According to DFT (r2SCAN), Sr2Ag3Zn5 in Ibam has an energy above hull of 42 meV/atom, a cohesive energy of 2.17 eV/atom, a states at Fermi level of 0.43 per eV per atom, an unenhanced Sommerfeld coefficient of 10.1 mJ/(mol K²) and a density of 6.46 g/cm³.